Calculated properties

When TiFeRuGe (No. 216) is calculated with r2SCAN meta-GGA, the rms displacement along one axis at 298 K (Ti) is 0.057 Å, the rms displacement along one axis at 298 K (Fe) is 0.058 Å, the rms displacement along one axis at 298 K (Ru) is 0.052 Å and the rms displacement along one axis at 298 K (Ge) is 0.060 Å.